Simulation summary

* Ga2SSe2 (Cc): DFT (r2SCAN) frequency of the lowest Γ-point optical mode (negative values denote imaginary frequencies) 60.44 cm⁻¹, ⟨ε<sub>∞</sub>⟩ 6.222, directionally averaged long-wavelength refractive index 2.494
* FrCsAgGaCl6 (F-43m): DFT (PBEsol) frequency of the lowest Γ-point optical mode (negative values denote imaginary frequencies) 47.18 cm⁻¹, birefringence (n<sub>e</sub> − n<sub>o</sub>) 0.000
* Cr<sub>7</sub>Ge (Pm-3, No. 200): hybrid DFT (HSE06) frequency of the lowest Γ-point optical mode (negative values denote imaginary frequencies) 149.0 cm⁻¹
* Mg<sub>4</sub>RhNi (I422, No. 97): DFT (PBEsol) frequency of the lowest Γ-point optical mode (negative values denote imaginary frequencies) 71.03 cm⁻¹, phonon contribution to the basal-plane electrical resistivity at 300 K 6.211 μΩ·cm, e-ph resistivity at 300 K (I ∥ c) 12.80 μΩ·cm, electron-phonon mass enhancement parameter λ 0.199, electron mean free path at 300 K 17.18 nm
* SrCaNBr (P6<sub>3</sub>mc, No. 186): DFT (r2SCAN) frequency of the lowest Γ-point optical mode (negative values denote imaginary frequencies) 50.82 cm⁻¹, ⟨ε<sub>∞</sub>⟩ 4.568, directionally averaged long-wavelength refractive index 2.137
* Cd<sub>3</sub>Ga<sub>2</sub> (P-3m1, No. 164): HISS+SOC frequency of the lowest Γ-point optical mode (negative values denote imaginary frequencies) 50.42 cm⁻¹
* InAsS4 (I-4): DFT (LDA) frequency of the lowest Γ-point optical mode (negative values denote imaginary frequencies) 74.15 cm⁻¹
* Er<sub>2</sub>SbO<sub>2</sub> (I4/mmm, No. 139), same cell size and shape as La<sub>2</sub>SbO<sub>2</sub>: SevenNet-l3i5 (machine-learned potential) frequency of the lowest Γ-point optical mode (negative values denote imaginary frequencies) 23.98 cm⁻¹
* B2 AuMg (Pm-3m, No. 221), +2.25% (001) biaxial strain: EAM (force field) frequency of the lowest Γ-point optical mode (negative values denote imaginary frequencies) 240.1 cm⁻¹
* Co<sub>2</sub>C (Pnnm, No. 58): DFT (r2SCAN) frequency of the lowest Γ-point optical mode (negative values denote imaginary frequencies) 136.3 cm⁻¹
* PdAuIn<sub>2</sub> (Fm-3m, No. 225): PET-OMAD-S (machine-learned potential) frequency of the lowest Γ-point optical mode (negative values denote imaginary frequencies) 60.81 cm⁻¹
* ordered In<sub>0.2</sub>Ga<sub>0.6</sub>Al<sub>0.2</sub>Sb (Imm2, No. 44): PET-OMat-S (machine-learned potential) frequency of the lowest Γ-point optical mode (negative values denote imaginary frequencies) 38.28 cm⁻¹, average lattice thermal conductivity at 300 K 10.53 W/(m K), isotopically pure lattice thermal conductivity κ<sub>pure</sub> at 300 K, averaged over x, y and z 10.62 W/(m K)
* Ni<sub>5</sub>Al<sub>3</sub> (Cmmm, No. 65): DFT (r2SCAN) frequency of the lowest Γ-point optical mode (negative values denote imaginary frequencies) 125.5 cm⁻¹
* ScGaAl (P-6m2): DFT (LDA) frequency of the lowest Γ-point optical mode (negative values denote imaginary frequencies) 101.8 cm⁻¹
* TaS (I4<sub>1</sub>md, No. 109): DFT (r2SCAN) frequency of the lowest Γ-point optical mode (negative values denote imaginary frequencies) 115.0 cm⁻¹, phonon contribution to the basal-plane electrical resistivity at 300 K 34.43 μΩ·cm, e-ph resistivity at 300 K (I ∥ c) 77.66 μΩ·cm, electron-phonon mass enhancement parameter λ 1.015, electron mean free path at 300 K 2.878 nm
* Pt3RhCu2Al6 (I4mm), +2% biaxial strain in the (001) plane, other dimensions held: DFT (PBEsol) frequency of the lowest Γ-point optical mode (negative values denote imaginary frequencies) 31.11 cm⁻¹
* Sb<sub>2</sub>AlNAs<sub>2</sub> (P3m1, No. 156): DFT (LDA) frequency of the lowest Γ-point optical mode (negative values denote imaginary frequencies) 20.68 cm⁻¹
* NaAgSe (F-43m): PET-OMat-S (machine-learned potential) frequency of the lowest Γ-point optical mode (negative values denote imaginary frequencies) 74.59 cm⁻¹
* Ti3AlC (Pm-3m), -1.2% biaxial strain in the (001) plane: PET-MAD-S 1.6 (machine-learned potential) frequency of the lowest Γ-point optical mode (negative values denote imaginary frequencies) 246.4 cm⁻¹
* BeHg<sub>2</sub>Te<sub>3</sub> (Cmc2<sub>1</sub>, No. 36): DFT (PBEsol) frequency of the lowest Γ-point optical mode (negative values denote imaginary frequencies) 23.62 cm⁻¹
* Sr<sub>2</sub>Ca<sub>2</sub>Pb<sub>2</sub>P<sub>2</sub>BiSb (Cm, No. 8): DFT (r2SCAN) frequency of the lowest Γ-point optical mode (negative values denote imaginary frequencies) 33.78 cm⁻¹
* SrCa3Pb6Ga2 (R3m): DFT (PBEsol) frequency of the lowest Γ-point optical mode (negative values denote imaginary frequencies) -27.48 cm⁻¹
* IrNiCu (I4mm, No. 107): PET-OMat-S (machine-learned potential) frequency of the lowest Γ-point optical mode (negative values denote imaginary frequencies) 133.7 cm⁻¹
* AgInCl4 (I-4), at 3 GPa: DFT (r2SCAN) frequency of the lowest Γ-point optical mode (negative values denote imaginary frequencies) 33.59 cm⁻¹